Calculated properties

Calculations on hole transport in MgZn3S4 (space group #121) with HSE06 + spin-orbit coupling yield a thermopower at 600 K for a doping level of 1e+18 cm⁻³ of 701 μV K⁻¹, a thermopower at 600 K for a doping level of 1e+19 cm⁻³ of 503 μV K⁻¹, a thermopower at 600 K for a doping level of 1e+20 cm⁻³ of 308 μV K⁻¹ and a thermopower at 600 K for a doping level of 1e+21 cm⁻³ of 136 μV K⁻¹. With HSE06 + spin-orbit coupling, we obtain for electron carriers in chalcopyrite BeSiN2 a thermopower at 600 K for a doping level of 1e+18 cm⁻³ of -515 μV K⁻¹, a thermopower at 600 K for a doping level of 1e+19 cm⁻³ of -323 μV K⁻¹ and a thermopower at 600 K for a doping level of 1e+20 cm⁻³ of -160 μV K⁻¹. Calculations on electron carriers in W2SeS3 (space group #187) with HSE06 + spin-orbit coupling yield a thermopower at 600 K for a doping level of 1e+18 cm⁻³ of -626 μV K⁻¹, a thermopower at 600 K for a doping level of 1e+19 cm⁻³ of -428 μV K⁻¹, a thermopower at 600 K for a doping level of 1e+20 cm⁻³ of -236 μV K⁻¹ and a thermopower at 600 K for a doping level of 1e+21 cm⁻³ of -93 μV K⁻¹. Calculations on hole transport in Ta2NbO7F (space group #65) with r²SCAN + spin-orbit coupling yield a thermopower at 600 K for a doping level of 1e+18 cm⁻³ of 759 μV K⁻¹, a thermopower at 600 K for a doping level of 1e+19 cm⁻³ of 560 μV K⁻¹, a thermopower at 600 K for a doping level of 1e+20 cm⁻³ of 363 μV K⁻¹ and a thermopower at 600 K for a doping level of 1e+21 cm⁻³ of 170 μV K⁻¹. With r²SCAN + spin-orbit coupling, we obtain for electron carriers in CsAu2F7 (space group #15) a thermopower at 600 K for a doping level of 1e+18 cm⁻³ of -773 μV K⁻¹, a thermopower at 600 K for a doping level of 1e+19 cm⁻³ of -574 μV K⁻¹, a thermopower at 600 K for a doping level of 1e+20 cm⁻³ of -376 μV K⁻¹ and a thermopower at 600 K for a doping level of 1e+21 cm⁻³ of -173 μV K⁻¹. Calculations on electron carriers in Y2Hf2O5S2 (space group #139) with r²SCAN + spin-orbit coupling yield a thermopower at 600 K for a doping level of 1e+18 cm⁻³ of -548 μV K⁻¹, a thermopower at 600 K for a doping level of 1e+19 cm⁻³ of -350 μV K⁻¹, a thermopower at 600 K for a doping level of 1e+20 cm⁻³ of -161 μV K⁻¹ and a thermopower at 600 K for a doping level of 1e+21 cm⁻³ of -61 μV K⁻¹. With HSE06 + spin-orbit coupling, we obtain for hole transport in Zn2Mo3O8 (space group #186) (remark: The holes are so heavy that they may hop rather than move in bands, which the calculation assumes) a thermopower at 600 K for a doping level of 1e+18 cm⁻³ of 856 μV K⁻¹, a thermopower at 600 K for a doping level of 1e+19 cm⁻³ of 657 μV K⁻¹, a thermopower at 600 K for a doping level of 1e+20 cm⁻³ of 459 μV K⁻¹ and a thermopower at 600 K for a doping level of 1e+21 cm⁻³ of 260 μV K⁻¹. With HSE06 + spin-orbit coupling, we obtain for electrons in AsS2 (space group P21) a thermopower at 600 K for a doping level of 1e+18 cm⁻³ of -597 μV K⁻¹, a thermopower at 600 K for a doping level of 1e+19 cm⁻³ of -400 μV K⁻¹, a thermopower at 600 K for a doping level of 1e+20 cm⁻³ of -216 μV K⁻¹ and a thermopower at 600 K for a doping level of 1e+21 cm⁻³ of -73 μV K⁻¹. Calculations on holes in PtBe5 (space group F-43m) with r²SCAN + spin-orbit coupling (remark: The undoped crystal's own electrons and holes change the coefficient by 10 μV/K or more up to 10¹⁹ per cm³ at 300 K, up to 10²⁰ at 600 K and up to 10²⁰ at 900 K, and the second set's often at heavier doping and lower temperature too. Those values hang on the gap, and on giving electrons and holes the same relaxation time. HSE06 gives these bands a gap of 0.31 eV) yield a thermopower at 600 K for a doping level of 1e+18 cm⁻³ of 97 μV K⁻¹, a thermopower at 600 K for a doping level of 1e+19 cm⁻³ of 112 μV K⁻¹, a thermopower at 600 K for a doping level of 1e+20 cm⁻³ of 167 μV K⁻¹ and a thermopower at 600 K for a doping level of 1e+21 cm⁻³ of 68 μV K⁻¹. With HSE06 + spin-orbit coupling, we obtain for electrons in SrLaScO4 (space group Cmc21) a thermopower at 600 K for a doping level of 1e+18 cm⁻³ of -602 μV K⁻¹, a thermopower at 600 K for a doping level of 1e+19 cm⁻³ of -405 μV K⁻¹, a thermopower at 600 K for a doping level of 1e+20 cm⁻³ of -222 μV K⁻¹ and a thermopower at 600 K for a doping level of 1e+21 cm⁻³ of -90 μV K⁻¹. Calculations on electron carriers in celestite (SrSO4) with HSE06 + spin-orbit coupling yield a thermopower at 600 K for a doping level of 1e+18 cm⁻³ of -489 μV K⁻¹, a thermopower at 600 K for a doping level of 1e+19 cm⁻³ of -293 μV K⁻¹ and a thermopower at 600 K for a doping level of 1e+20 cm⁻³ of -120 μV K⁻¹. Calculations on hole transport in Li2W2O7 (space group #2) with HSE06 + spin-orbit coupling (remark: The holes are so heavy that they may hop rather than move in bands, which the calculation assumes) yield a thermopower at 600 K for a doping level of 1e+18 cm⁻³ of 802 μV K⁻¹, a thermopower at 600 K for a doping level of 1e+19 cm⁻³ of 604 μV K⁻¹, a thermopower at 600 K for a doping level of 1e+20 cm⁻³ of 405 μV K⁻¹ and a thermopower at 600 K for a doping level of 1e+21 cm⁻³ of 207 μV K⁻¹. Calculations on electrons in MgP4 (space group P21/c) with r²SCAN + spin-orbit coupling (remark: The undoped crystal's own electrons and holes change the coefficient by 10 μV/K or more up to 10¹⁸ per cm³ at 900 K, and the second set's often at heavier doping and lower temperature too. Those values hang on the gap, and on giving electrons and holes the same relaxation time. r2SCAN usually makes a gap too narrow. HSE06 gives these bands a gap of 1.20 eV) yield a thermopower at 600 K for a doping level of 1e+18 cm⁻³ of -569 μV K⁻¹, a thermopower at 600 K for a doping level of 1e+19 cm⁻³ of -374 μV K⁻¹, a thermopower at 600 K for a doping level of 1e+20 cm⁻³ of -188 μV K⁻¹ and a thermopower at 600 K for a doping level of 1e+21 cm⁻³ of -48 μV K⁻¹. With r²SCAN + spin-orbit coupling, we obtain for hole transport in HgCd2O3 (space group #44) (remark: The undoped crystal's own electrons and holes change the coefficient by 10 μV/K or more up to 10²⁰ per cm³ at 300 K, up to 10²⁰ at 600 K and up to 10²¹ at 900 K, and the second set's often at heavier doping and lower temperature too. Those values, of which some even have their sign reversed, hang on the gap, and on giving electrons and holes the same relaxation time. r2SCAN usually makes a gap too narrow. HSE06 gives these bands a gap of 0.29 eV) a thermopower at 600 K for a doping level of 1e+18 cm⁻³ of -62 μV K⁻¹, a thermopower at 600 K for a doping level of 1e+19 cm⁻³ of -51 μV K⁻¹, a thermopower at 600 K for a doping level of 1e+20 cm⁻³ of 86 μV K⁻¹ and a thermopower at 600 K for a doping level of 1e+21 cm⁻³ of 170 μV K⁻¹. Calculations on hole transport in anhydrite-type NaClO4 with r²SCAN + spin-orbit coupling (remark: The holes are so heavy that they may hop rather than move in bands, which the calculation assumes) yield a thermopower at 600 K for a doping level of 1e+18 cm⁻³ of 870 μV K⁻¹, a thermopower at 600 K for a doping level of 1e+19 cm⁻³ of 672 μV K⁻¹, a thermopower at 600 K for a doping level of 1e+20 cm⁻³ of 473 μV K⁻¹ and a thermopower at 600 K for a doping level of 1e+21 cm⁻³ of 276 μV K⁻¹. With r²SCAN + spin-orbit coupling, we obtain for electrons in Li3As (space group P63/mmc) (remark: The undoped crystal's own electrons and holes change the coefficient by 10 μV/K or more up to 10¹⁸ per cm³ at 900 K, and the second set's often at heavier doping and lower temperature too. Those values hang on the gap, and on giving electrons and holes the same relaxation time. r2SCAN usually makes a gap too narrow. HSE06 gives these bands a gap of 1.08 eV) a thermopower at 600 K for a doping level of 1e+18 cm⁻³ of -492 μV K⁻¹, a thermopower at 600 K for a doping level of 1e+19 cm⁻³ of -297 μV K⁻¹ and a thermopower at 600 K for a doping level of 1e+20 cm⁻³ of -123 μV K⁻¹. With HSE06 + spin-orbit coupling, we obtain for hole transport in PbFCl-type BaHBr a thermopower at 600 K for a doping level of 1e+18 cm⁻³ of 616 μV K⁻¹, a thermopower at 600 K for a doping level of 1e+19 cm⁻³ of 418 μV K⁻¹, a thermopower at 600 K for a doping level of 1e+20 cm⁻³ of 229 μV K⁻¹ and a thermopower at 600 K for a doping level of 1e+21 cm⁻³ of 93 μV K⁻¹. Calculations on hole transport in CrB-type SrGe (space group #63) with r²SCAN + spin-orbit coupling (remark: The undoped crystal's own electrons and holes change the coefficient by 10 μV/K or more up to 10²¹ per cm³ at 300 K, up to 10²¹ at 600 K and up to 10²¹ at 900 K, and the second set's often at heavier doping and lower temperature too. Those values, of which some even have their sign reversed, hang on the overlap, and on giving electrons and holes the same relaxation time. r2SCAN can close a real gap) yield a thermopower at 600 K for a doping level of 1e+18 cm⁻³ of -8 μV K⁻¹, a thermopower at 600 K for a doping level of 1e+19 cm⁻³ of -8 μV K⁻¹, a thermopower at 600 K for a doping level of 1e+20 cm⁻³ of -8 μV K⁻¹ and a thermopower at 600 K for a doping level of 1e+21 cm⁻³ of -8 μV K⁻¹. With r²SCAN + spin-orbit coupling, we obtain for electron carriers in Na2PdSe2 (space group #36) (remark: The undoped crystal's own electrons and holes change the coefficient by 10 μV/K or more up to 10¹⁹ per cm³ at 900 K, and the second set's often at heavier doping and lower temperature too. Those values hang on the gap, and on giving electrons and holes the same relaxation time. r2SCAN usually makes a gap too narrow. HSE06 gives these bands a gap of 1.54 eV) a thermopower at 600 K for a doping level of 1e+18 cm⁻³ of -657 μV K⁻¹, a thermopower at 600 K for a doping level of 1e+19 cm⁻³ of -460 μV K⁻¹, a thermopower at 600 K for a doping level of 1e+20 cm⁻³ of -264 μV K⁻¹ and a thermopower at 600 K for a doping level of 1e+21 cm⁻³ of -100 μV K⁻¹. With HSE06 + spin-orbit coupling, we obtain for electron carriers in cubic Na3Bi a thermopower at 600 K for a doping level of 1e+18 cm⁻³ of -72 μV K⁻¹, a thermopower at 600 K for a doping level of 1e+19 cm⁻³ of -98 μV K⁻¹ and a thermopower at 600 K for a doping level of 1e+20 cm⁻³ of -99 μV K⁻¹. With HSE06 + spin-orbit coupling, we obtain for holes in L12 Pt3Pb (space group Pm-3m) a thermopower at 600 K for a doping level of 1e+18 cm⁻³ of 26 μV K⁻¹, a thermopower at 600 K for a doping level of 1e+19 cm⁻³ of 27 μV K⁻¹, a thermopower at 600 K for a doping level of 1e+20 cm⁻³ of 34 μV K⁻¹ and a thermopower at 600 K for a doping level of 1e+21 cm⁻³ of 73 μV K⁻¹. Calculations on hole transport in Ba(BF4)2 (space group #12) with r²SCAN + spin-orbit coupling (remark: The holes are so heavy that they may hop rather than move in bands, which the calculation assumes) yield a thermopower at 600 K for a doping level of 1e+18 cm⁻³ of 879 μV K⁻¹, a thermopower at 600 K for a doping level of 1e+19 cm⁻³ of 680 μV K⁻¹, a thermopower at 600 K for a doping level of 1e+20 cm⁻³ of 482 μV K⁻¹ and a thermopower at 600 K for a doping level of 1e+21 cm⁻³ of 286 μV K⁻¹. Calculations on electron carriers in TiIrZnAl (space group #216) with r²SCAN + spin-orbit coupling (remark: The undoped crystal's own electrons and holes change the coefficient by 10 μV/K or more up to 10¹⁹ per cm³ at 600 K and up to 10²⁰ at 900 K, and the second set's often at heavier doping and lower temperature too. Those values, of which some even have their sign reversed, hang on the gap, and on giving electrons and holes the same relaxation time. HSE06 gives these bands a gap of 0.71 eV) yield a thermopower at 600 K for a doping level of 1e+18 cm⁻³ of 66 μV K⁻¹, a thermopower at 600 K for a doping level of 1e+19 cm⁻³ of -182 μV K⁻¹, a thermopower at 600 K for a doping level of 1e+20 cm⁻³ of -337 μV K⁻¹ and a thermopower at 600 K for a doping level of 1e+21 cm⁻³ of -166 μV K⁻¹. With r²SCAN + spin-orbit coupling, we obtain for hole transport in Ag3(PF6)F2 (space group #21) (remark: The holes are so heavy that they may hop rather than move in bands, which the calculation assumes) a thermopower at 600 K for a doping level of 1e+18 cm⁻³ of 816 μV K⁻¹, a thermopower at 600 K for a doping level of 1e+19 cm⁻³ of 617 μV K⁻¹, a thermopower at 600 K for a doping level of 1e+20 cm⁻³ of 419 μV K⁻¹ and a thermopower at 600 K for a doping level of 1e+21 cm⁻³ of 217 μV K⁻¹.